FMgNa2O4P in No. 60 was studied in r2SCAN shifted to the HSE06 gap, where its long-wavelength index of refraction equals 1.51, its ε∞ equals 2.28, its 589 nm refractive index equals 1.52, its long-wavelength Δn equals 0.003, its birefringence at a wavelength of 589 nm equals 0.003 and its reciprocal dispersive power equals 84.
Cu3Ag in C2/m was studied in DFT (r2SCAN), where its volume equals 13.0 Å³ per atom.
Within r2SCAN+rVV10, Ba2CrHg6O24Os4Sc3 in No. 148 is found to have a heat of formation of -1.77 eV per atom.
Within DFT (r2SCAN), B2CdFKO6Zn2 in No. 163 (300 K) is found to have a phonon thermal conductivity along the a axis of 1.8 W/(m·K), a lattice contribution to the b-axis thermal conductivity of 1.8 W/(m·K) and a κL,c of 1.5 W/(m·K).
Within r2SCAN with the coupling to phonons, Al2Cu15La2 in No. 166 is found to have a Sommerfeld constant from r2SCAN with any spin-orbit coupling correction included of 37.27 mJ/(mol K²).
LiNbS3 in No. 148 was studied in DFT-PBEsol (remark: without LO-TO splitting), where its highest Γ-point phonon frequency equals 396 cm^-1.
CsPo4Rb2Ta in No. 121 was studied in r2SCAN+rVV10, where its principal component of the electric field gradient at the polonium site equals 9.69 ×10²¹ V/m² and its ηQ(Po) equals 0.03.
Within HSEsol, Ta2Mo2GeSi in P4mm is found to have a computed electronic band gap of 0.00 eV.
BaBi2Cs in No. 12 was studied in DFT (r2SCAN), where its volume equals 47.1 Å³ per atom.
Within DFT (r2SCAN), Ca2N3Np in No. 12 is found to have an electronic DOS at the Fermi energy of 0.11 per eV per atom.
MgPd6Zn in P4/mmm was studied in DFT (r2SCAN), where its average interband ε₂ between 800 and 2500 nm equals 37.
Within r2SCAN+rVV10, In2Te6Zn3 in No. 146 (600 K) is found to have a phonon thermal conductivity along the a axis of 1.6 W/(m·K), a lattice contribution to the b-axis thermal conductivity of 1.6 W/(m·K) and a κL,c of 1.5 W/(m·K).
Within r2SCAN+rVV10 shifted to the HSE06 gap, C7H9N3O2 in No. 2 is found to have an E_onset (direct absorption, α = 10/μm) of 3.85 eV, a direct optical absorption coefficient α at λ = 589 nm of 0.00 per μm and an ideal solar conversion efficiency of a 0.5 micron thick PV cell without phonon-assisted absorption of 0.6 %.
Ru substituting for Zn in wurtzite ZnS in P63mc (1 in 18) was studied in hybrid DFT (HSE06) (remark: doubtful: a missing or small moment may come from starting with too little spin, or none), where its computed largest gap near EF equals 1.355 eV, its computed gap between the highest occupied and lowest unoccupied levels equals 0.000 eV, its M_tot per cell equals 2 Bohr magnetons and its max. atomic spin moment ms equals 1.483 Bohr magnetons. Experimentally, undoped ZnS (2H, P63mc) has a band gap of 3.91 eV (2 K, gap at Gamma).
KO2Tl in No. 164 was studied in SevenNet-0 (machine-learned potential), where its arithmetic mean of the Voigt and Reuss shear moduli equals 17.59 GPa, its VRH Young's modulus equals 48.56 GPa, its elastic constant C11 equals 117.9 GPa, its elastic constant C12 equals 60.84 GPa, its elastic constant C13 equals 25.52 GPa and its elastic constant C33 equals 149.7 GPa.
Pm-3m LiTl(110) on R-3c Ga2O3(0001), fit 3 was studied in r2SCAN+rVV10 with HSE06 band edges (remark: this method failed a lab check: a barrier's change between two metals on one substrate), where its n-type Schottky barrier equals 0.872 eV and its p-type Schottky barrier equals 3.76 eV.
Cr(BF4)2 in C2/c was studied in r2SCAN+U, where its principal component of the electric field gradient at the chromium site equals -7.51 ×10²¹ V/m², its ηQ(Cr) equals 0.17, its magnitude of the Cr quadrupole coupling constant equals 27.2 MHz, its highest nuclear quadrupole resonance frequency of chromium equals 13.7 MHz, its principal component of the electric field gradient at the boron site equals -0.75 ×10²¹ V/m² and its ηQ(B) equals 0.70.
Within hybrid DFT (HSE06), In3MgO in No. 221 is found to have a volume of 22.5 Å³ per atom.
Within DFT-PBEsol, FeGaMn2 in No. 123 is found to have a volume of 11.6 Å³ per atom.
Within MACE-MPA-0 (machine-learned potential), CuInLa in No. 194 is found to have a heat of formation of -0.35 eV per atom.
Within r2SCAN with HSE06 band edges, a V_Sb center in AlO6SbSn in No. 163 (optimal growth conditions for forming the defect) (remark: further charges may be stable) is found to have a defect formation energy ΔHD,q (q = +3, EF = EV) of 5.56 eV, a defect formation energy ΔHD,q (q = +2, EF = EV) of 6.20 eV, a defect formation energy ΔHD,q (q = +1, EF = EV) of 7.51 eV, a defect formation energy ΔHD,q (q = 0, EF = EV) of 9.34 eV, a defect formation energy ΔHD,q (q = -1, EF = EV) of 11.30 eV and a defect formation energy ΔHD,q (q = -2, EF = EV) of 13.88 eV.
AgC3NO4 in No. 61 was studied in DFT (r2SCAN), where its convex hull distance ΔE_hull equals 613 meV/atom, its cohesive energy per atom equals 4.95 eV per atom and its crystal density equals 3.63 g/cc.
the crystalline Ti–a-ZrO2 interface was studied in DFT (r2SCAN) (remark: a learned potential made the glass; this method failed its lab check), where its effective work function (EWF) equals 3.563 eV.
Within r2SCAN with HSE06 band edges, interstitial H in Rb2NaHoF6 in I4/m (remark: 4f levels left out) is found to have an ε(+1/−1) − Ev of 6.16 eV and an Ec − ε(+1/−1) of 2.73 eV.
β-Si2Sr in No. 141 was studied in HSE06 + spin-orbit coupling, where its σ/τ (undoped, 300 K) equals 300 ×10¹⁸ per Ω m s, its σ/τ (undoped, 600 K) equals 310 ×10¹⁸ per Ω m s and its σ/τ (undoped, 900 K) equals 310 ×10¹⁸ per Ω m s.
CsO6SbW in No. 46 was studied in DFT (r2SCAN), where its convex hull distance ΔE_hull equals 0.0 meV/atom, its cohesive energy per atom equals 5.25 eV per atom, its crystal density equals 6.45 g/cc and its formation energy per atom including spin-orbit coupling equals -2.097 eV per atom.
Bi2Li2Na2Sr in No. 166 was studied in r2SCAN+rVV10, where its hole effective mass in the ab plane equals 0.30 mₑ and its c-axis hole mass mh,c equals 9.4 mₑ.
Within DFT (r2SCAN), LiNb3O8 in No. 15 is found to have an average on-site harmonic force constant for lithium of 33 N/m, an average on-site harmonic force constant for niobium of 496 N/m and an average on-site harmonic force constant for oxygen of 223 N/m.
CdCu2SSeSiTe2 in No. 8 (applied [100]–[010] shear of +3.6%) was studied in PET-OMAD-S (machine-learned potential), where its softest optical mode frequency at q = 0 (negative if unstable) equals 40.48 cm^-1.
Within DFT-PBEsol, MoNi in Pmma (on the lattice of MoPt) is found to have a softest optical mode frequency at q = 0 (negative if unstable) of 39.09 cm^-1.
A Mn_Cu center (next to 2 Al, 6 Cu, 2 Ni and 2 Pt) in AlCu5Ni2Pt2 in No. 5 (1 out of 15) was studied in r2SCAN+rVV10, where its density of electronic states g(E) within roughly 0.4 eV on either side of the Fermi level equals 0.487 states/eV per atom, its DOS spin polarization near EF equals -12.76 %, its M_tot per cell equals 6.372 Bohr magnetons and its max. atomic spin moment ms equals 3.870 Bohr magnetons.
O6OsRuTl in No. 46 was studied in DFT (r2SCAN), where its density of states at the Fermi level with spin-orbit coupling equals 0.25 per eV per atom.